Formula	Symmetry	System	Theory	Remark	Result
FeCoNi2	I4/mmm	biaxially strained by +2.4% in the (001) plane, cell otherwise fixed	PET-OMat-S (machine-learned potential)	-	strain-induced change in total energy 15.74 meV per atom; mean in-plane stress (negative in compression) 9.135 GPa
Ti3NbGa2N2	P3m1	-	rev-vdW-DF2	doubtful: it includes the strain energy of another functional's geometry	formation energy -1.21 eV/atom
calcium metagermanate perovskite	Pnma	hole-type charge carriers	HSE06+SOC	-	maximum S²σ/τ at 300 K 19 ×10¹⁰ W/(m K² s); maximum S²σ/τ at 600 K 43 ×10¹⁰ W/(m K² s); maximum S²σ/τ at 900 K 51 ×10¹⁰ W/(m K² s)
MgCrF6	P312	point defect v_F^{0}, 24-atom supercell	HSE12s	doubtful	theoretical largest spacing between adjacent energy levels near the Fermi level 1.868 eV